Compound & Symmetry & Method & Result & experiment \\
\hline
rhombohedral CuTbO2 & R-3m & PBEsol, quasi-harmonic to first order, at constant pressure, with the electrons' part, if any & heat capacity at constant pressure at 300 K by PBEsol 82.4 J/(mol K) & - \\
NaCl-type KI & - & DFT-PBE & mean linear thermal expansivity at room temperature 44.46 ppm/K; average Grüneisen parameter at room temperature 1.648; heat capacity at room temperature under constant pressure 52.60 J/(mol K); entropy at 298.15 K 109.18 J/(mol K) & linear thermal expansion coefficient = 40 10⁻⁶/K (300 K), Grüneisen parameter = 1.47 (283 K), heat capacity = 50.4 J/(mol K) (NaCl structure, 298 K, zero-pressure intercept of linear fit), standard entropy = 104.35 J/(mol K) (298 K) \\